PET-MAD-S 1.6 (machine-learned potential) gives ScPdSn [P6₃mc] a cell volume (6 atoms) of 120.0 Å³.
GGA-PBEsol gives Sn₂STe [Cm] a cell volume V of 216.8 Å³ and a number of formula units Z of 2.
GGA-PBE gives YCo₄As₃ [P4/mmm] a volume of the unit cell (8 atoms) of 118.0 Å³ and a volume per atom of 14.75 Å³.
r2SCAN+rVV10 gives Mg₄CuAg₃Al₄ [P2/m] a volume of the conventional unit cell of 207.5 Å³ and a number of formula units Z of 1.
r²SCAN gives Sr₂CoIrO₆ [C2/m] a unit-cell volume (40 atoms) of 482.0 Å³.
r²SCAN gives Y2RuO4F [I4/m] a cell volume of 415.4 Å³ and a number of formula units Z of 4.
r²SCAN predicts that bismuth(III) sulfate [C2/c] has a cell volume V (Z = 4) of 1170 Å³ and a volume per atom of 17.20 Å³.
PET-OMAD-S (machine-learned potential) predicts that TiNb₃Mo₂Al₄ [P1] has a conventional cell volume (Z = 1) of 159.9 Å³ and a volume per atom of 15.99 Å³.
r²SCAN predicts that Ti₅Cu₃Co₂ [P3m1] has a unit cell volume (Z = 1) of 142.8 Å³.
r²SCAN gives RbKSrCr₂O₈ [R3m] a unit cell volume (hexagonal axes) of 602.7 Å³ and a number of atoms in the cell of 39.
GGA-PBEsol predicts that Ti3ZrO [Pm-3m] has a conventional cell volume (5 atoms) of 73.78 Å³.
SG4 gives Cs₃TeH [Pm3̄m] a unit cell volume (Z = 1) of 195.9 Å³.
PET-OMat-S (machine-learned potential) predicts that Zr₃VMo₂Ge₄ [Amm2] has a cell volume of 344.9 Å³ and a number of formula units Z of 2.
ωB97X predicts that chromium diarsenide [P6̄m2] has a unit-cell volume (Z = 1) of 48.39 Å³.
SevenNet-l3i5 (machine-learned potential) gives V₂MnNi [P4/mmm] a volume of the unit cell of 49.60 Å³ and a number of atoms in the cell of 4.
LDA gives Sn4PbGeSe6 [C2/m] a conventional cell volume of 604.8 Å³ and a number of atoms in the cell of 24.
GGA-PBEsol predicts that GaAlNBi [P3m1] has a unit cell volume of 76.19 Å³ and a number of formula units Z of 1.
MACE-MPA-0 (machine-learned potential) gives MgTi₅Ni₆ [Immm] a volume of the unit cell (24 atoms) of 332.5 Å³.
rev-vdW-DF2 predicts that Ba2Br5 [Ibam] has a cell volume (28 atoms) of 933.6 Å³.
vdW-DF-cx predicts that Mg₂Al₂S₃Te₂ [P3̄m1] has a unit-cell volume (Z = 1) of 214.5 Å³ and a volume per atom of 23.83 Å³.
PBE+D3(BJ) predicts that NbReS₂Te₂ [P6̄m2] has a unit cell volume of 119.1 Å³ and a number of atoms in the cell of 6.
r2SCAN+rVV10 predicts that MgGa₂SnN₄ [Pmn2₁] has a unit cell volume (Z = 2) of 200.2 Å³.
r2SCAN+rVV10 predicts that BaGeS3 [P21/c] has a unit cell volume (Z = 8) of 1060 Å³ and a volume per atom of 26.51 Å³.
SevenNet-l3i5 (machine-learned potential) gives H₃Cu₂O₃Cl [R3̄m] a cell volume (hexagonal axes) of 584.6 Å³, a number of atoms in the cell of 54 and a volume per atom of 10.83 Å³.